Within r²SCAN, NaCaLaF6 (#143) is found to have a unit cell volume (9 atoms) of 119.3 Å³.